First-principles data

Mn2Sn3O8 (C2/m) by r²SCAN+U → bulk modulus K 131 GPa
monoclinic GaTaO4 (#12) by r²SCAN+rVV10 → mean atomic volume 12.3 Å^3/atom
triclinic Ti5Ta3N9 (#1) by r2SCAN → net magnetic moment μ 0.00 μB/atom
SrCaGa4O8 (Imm2) by r2SCAN (remark: without LO-TO splitting) → highest Γ-point phonon frequency 794 cm⁻¹
monoclinic Dy12TiSi11O41 (#8) by derived from HSE06, and from the study of self-trapping (r²SCAN, with the carrier's self-interaction removed), with any spin-orbit correction (remark: 4f levels left out) → theoretical E_g (incl. any SOC shift) − STH level depth 1.92 eV
trigonal MnRhAsO6 (#163) by r²SCAN+U → logarithmic volume derivative of the magnetic moment 1.98, bulk modulus (K) 85.9 GPa
chalcopyrite AgAlTe2, Te 3d5/2 core level by HSE06 → VBM-referenced binding energy (BE) 569.27 eV
a-Ta0.58Bi0.19Ti0.16Hf0.07O2.2 by r²SCAN+rVV10 (remark: a learned potential made the glass) → harmonic heat capacity at 500 K 0.354 kJ/(kg K), harmonic heat capacity at 600 K 0.366 kJ/(kg K)
orthorhombic Sc3AlO (#47), constrained to the Sc3InO lattice by HSE06 → theoretical electronic band gap 0.00 eV
Sr2NiCu3Sb4 (P-4m2) by r2SCAN → interband contribution to ε_2 at 3 eV 10, interband contribution to ε_2 at 5 eV 7.7
orthorhombic NaTlTe (#62) by r²SCAN+rVV10 → modulus of rigidity (G) 12 GPa, Young's modulus E 31 GPa
rhombohedral SrAl2Sb2 (#166) by HSE06+SOC → intrinsic Seebeck coefficient along the a axis at 300 K -221 μV K⁻¹, intrinsic Seebeck coefficient along the a axis at 600 K -196 μV K⁻¹, intrinsic Seebeck coefficient along the a axis at 900 K -186 μV K⁻¹, intrinsic Seebeck coefficient along the c axis at 300 K 442 μV K⁻¹, intrinsic Seebeck coefficient along the c axis at 600 K 254 μV K⁻¹, intrinsic Seebeck coefficient along the c axis at 900 K 199 μV K⁻¹